Calculated properties

HSE06 + SOC predicts that conduction-band electrons in KInP₂S₇ (C2) has a Seebeck coefficient S at T = 300 K and doping concentration 1e+18 cm⁻³ of -623 uV/K, a Seebeck coefficient S at T = 300 K and doping concentration 1e+19 cm⁻³ of -425 uV/K, a Seebeck coefficient S at T = 300 K and doping concentration 1e+20 cm⁻³ of -233 uV/K and a Seebeck coefficient S at T = 300 K and doping concentration 1e+21 cm⁻³ of -67 uV/K.

r2SCAN + SOC gives valence-band holes in orthorhombic CaHfO₃ a Seebeck coefficient S at T = 300 K and doping concentration 1e+18 cm⁻³ of 605 uV/K, a Seebeck coefficient S at T = 300 K and doping concentration 1e+19 cm⁻³ of 409 uV/K, a Seebeck coefficient S at T = 300 K and doping concentration 1e+20 cm⁻³ of 229 uV/K and a Seebeck coefficient S at T = 300 K and doping concentration 1e+21 cm⁻³ of 100 uV/K.